First-principles data

Compound & Space group & Functional & Nearest neighbours (Pd–Se) [Å] & Nearest neighbours (Pd–In) [Å] & Nearest neighbours (Pd–Pd) [Å] \\
\hline
InPd$_{5}$Se & #123 & DFT (r2SCAN) & 2.56 & 2.82 & 2.82 \\